Crystal; Space group; Case; Functional; Remark; Result
Zr2Ti3N5; Immm; (010) surface, 6.6 Å film; DFT (r2SCAN); -; "average distance from each atom to its closest neighbor 2.120 Å; separation of the film's two opposite outermost atomic planes 4.588 Å; separation of the closest pair of atoms 2.024 Å"
hexagonal ZrCo6Pb4Si2; P-6m2; -; DFT-LDA; -; DOS within ~0.4 eV of E_F 0.969 states/eV per atom
tetragonal Sc3Ru2Ag; P4/mmm; -; DFT (r2SCAN); -; "volume-normalised absorption cross-section of a small spherical particle in water over 400–700 nm 18 μm²/μm³; volume-normalised absorption cross-section of a small spherical particle in water over 700–1350 nm 6.0 μm²/μm³"
tetragonal BeGeSb2; I-42d; -; r2SCAN+rVV10 and r2SCAN; -; "elastic constant C11 101 GPa; elastic constant C12 41.2 GPa; elastic constant C13 38.8 GPa; elastic constant C33 102 GPa; elastic constant C44 50.6 GPa; elastic constant C66 52.2 GPa"
orthorhombic Sr4RhNbO8; Cmmm; -; DFT (r2SCAN); -; "Sr rms displacement from equilibrium along a, ⟨u_a²⟩^(1/2), at 298 K 0.092 Å; square root of the b-axis mean-square displacement of Sr at 298 K 0.068 Å; Sr c-axis RMS displacement at 298 K 0.092 Å; Rh rms displacement from equilibrium along a, ⟨u_a²⟩^(1/2), at 298 K 0.047 Å; square root of the b-axis mean-square displacement of Rh at 298 K 0.057 Å; Rh c-axis RMS displacement at 298 K 0.048 Å"
NbMo3SSe7; Pm; -; GFN1-xTB (tight binding); doubtful: it relaxed to a cell whose proportions differ from the given one's by over 8%; average volume per atom 18.9 Å³ per atom
triclinic SrWN3; P1; -; DFT (r2SCAN); signs depend on the cell's orientation; "electro-optic coefficient r11 -10.7 pm/V; electro-optic coefficient r33 9.61 pm/V; electro-optic coefficient r13 5.21 pm/V; electro-optic coefficient r51 4.90 pm/V; electro-optic coefficient r32 3.31 pm/V; electro-optic coefficient r53 2.70 pm/V"
cubic Mg6SiO8; Fm-3m; -; DFT (r2SCAN); -; formation enthalpy -2.98 eV per atom
hexagonal Fr3P; P6_3/mmc; -; r2SCAN+rVV10; -; ρλ along the worst axis 433 ×10⁻¹⁶ Ω m²
cubic Li2RhIn; F-43m; -; DFT (r2SCAN); -; bulk elastic modulus 78 GPa
cubic La3YO6; Ia-3; -; GW (G₀W₀@r2SCAN); -; calculated VBM–CBM gap 5.05 eV
hexagonal Sr5Mn3O12F; P6_3/m; -; r2SCAN+U; -; "elastic constant C11 123 GPa; elastic constant C12 51.8 GPa; elastic constant C13 50.9 GPa; elastic constant C33 147 GPa; elastic constant C44 31.1 GPa"
amorphous silicon-nitrogen-hydrogen (43 at.% Si, 29 at.% N and 28 at.% H, density 2.331 g/cm³); -; -; DFT (r2SCAN); a learned potential made the glass; static k value 9.350
Pt2Si3(0001) with a TiRu(111) overlayer; -; -; r2SCAN+rVV10; -; "W_sep 4.58 J/m^2; minimum distance across the interface d_min 2.31 Å; contact potential difference (CPD) -0.124 eV"
Ca3MnFe2O8; P21; -; r2SCAN+U; -; "elastic constant C44 77.1 GPa; elastic constant C55 79.0 GPa; elastic constant C66 61.2 GPa; elastic constant C15 -0.3 GPa; elastic constant C25 -1.0 GPa; elastic constant C35 0.5 GPa"
MnNi4Pt4; I4/mmm; -; DFT (r2SCAN); -; "Bader partial charge averaged over Mn sites 0.92 e; Bader partial charge averaged over Ni sites 0.27 e; Bader partial charge averaged over Pt sites -0.50 e"
orthorhombic Sr4CoHfO8; Cmmm; -; hybrid DFT (HSE06); -; maximum absolute local magnetic moment on Co (atomic-sphere integration) 1.01 μ_B
tetragonal TiTaVRh; P4mm; -; DFT (r2SCAN); -; formation enthalpy -0.42 eV per atom
K4Fe2O5; P21/c; (100) surface, ending in K over O; r2SCAN+U; -; surface energy 0.40 J/m^2
tetragonal BeCdGe2P4; I-4; hole transport; r2SCAN with spin–orbit coupling; -; "maximum power factor divided by relaxation time at 300 K 13 ×10¹⁰ W/(m K² s); maximum power factor divided by relaxation time at 600 K 44 ×10¹⁰ W/(m K² s); maximum power factor divided by relaxation time at 900 K 82 ×10¹⁰ W/(m K² s)"
AuAg6Zn2; -; (110) film, about 11 Å thick (on the ordered crystal's own axes), with Cu for the outermost Ag; hybrid DFT (HSE06); -; calculated VBM–CBM gap 0.00 eV
monoclinic La5O2NS4; C2/m; C_O defect, 4i site, fractional coordinates 0.5, 0, 0.09, growth regime where this defect forms most readily; r2SCAN with HSE06 band edges; further charges may be stable; "formation energy E_f of the defect with charge +1 for a Fermi level at the top of the valence band 2.42 eV; formation energy E_f of the defect with charge 0 for a Fermi level at the top of the valence band 3.43 eV; formation energy E_f of the defect with charge -1 for a Fermi level at the top of the valence band 4.49 eV; formation energy E_f of the defect with charge -2 for a Fermi level at the top of the valence band 6.08 eV"
monoclinic Na2Li3CuO4; C2/m; -; r2SCAN shifted to the HSE06 gap; -; "long-wavelength limit of the optical refractive index n_∞ 1.90; high-frequency dielectric constant 3.60; refractive index n (λ = 589 nm) 2.01; long-wavelength refractive-index anisotropy 0.392; refractive-index anisotropy at 589 nm 0.510; Abbe no. 9.0"
tetragonal Ba2SrAg3Bi4; P-4m2; -; r2SCAN+rVV10; -; "volume-normalised absorption cross-section of a small spherical particle in water over 400–700 nm 15 μm²/μm³; volume-normalised absorption cross-section of a small spherical particle in water over 700–1350 nm 8.9 μm²/μm³"
tetragonal CaMg3Au4; P4/mmm; -; DFT (r2SCAN); -; "real part of the relative permittivity at 633 nm -23; optical dielectric constant (imaginary part, 633 nm) 14"
hexagonal GaN(11-20)/CaF2(110), fit 3; -; -; r2SCAN+rVV10 with HSE06 band edges; -; "E_v(film) - E_v(substrate) 3.96 eV; E_c(film) - E_c(substrate) -2.33 eV"
triclinic Y4Bi2Se9; P-1; using the Bi2Sb4Se9 cell parameters; HSE06+D3(BJ); -; calculated VBM–CBM gap 2.26 eV
trigonal Ag3Mg2SbO6; P3_112; -; DFT (r2SCAN); -; c_v at 298 K 0.396 J g⁻¹ K⁻¹
CuCo(SO4)2; P21/c; -; r2SCAN+U; -; average volume per atom 11.5 Å³ per atom
monoclinic Zn3In2F8; C2/m; -; hybrid DFT (HSE06); -; "calculated direct band gap 3.74 eV; bandgap calculated with spin–orbit coupling (SOC) 3.44 eV"
cubic Y3Sc2Al3O12; Ia-3d; T = 300 K; DFT (r2SCAN); -; "frequency at which the normalised accumulated lattice thermal conductivity for 100 nm crystallites reaches 50% 71 cm⁻¹; frequency at which the normalised accumulated lattice thermal conductivity for 100 nm crystallites reaches 90% 295 cm⁻¹"
cubic Co21In2B6; Fm-3m; j: 1.2, double counting: fixed, bands: r2scan, kelvin: 600; r2SCAN+DMFT at 600 K with J = 1.2 eV and a fixed double counting; -; magnetic-ion contribution to the states at the poorer edge of the DMFT gap (0 if there is no gap or a wide band sets it) 0.00 %